{"compound": "Hf2FeZn", "space_group": "P4/mmm", "method": "r²SCAN+SOC", "Fe orbital moment for magnetization along the c axis [μB]": 0.051, "Zn orbital magnetic moment (spin quantization axis along [110]) [μB]": -0.002}
{"compound": "Hf2CO", "space_group": "I4_1/amd", "method": "GGA-PBEsol", "lowest zone-centre optic mode frequency (negative when imaginary) [cm⁻¹]": 126.0, "phonon-induced electrical resistivity parallel to the basal plane at 300 K [micro-ohm cm]": 13.90, "phonon-limited electrical resistivity ρc at 300 K [micro-ohm cm]": 32.02, "electron-phonon coupling strength λ": 0.629, "mean free path of electrons at 300 K [nm]": 6.378}